compound & space group & theory & result \\
\hline
InAsS4 & I-4, tetragonal & HSEsol & unit cell volume (12 atoms) 305.4 Å³; volume per atom 25.45 Å³ \\
Sn4GeSi7 & P3m1 & r2SCAN & cell volume V 297.0 Å³; number of atoms in the cell 12 \\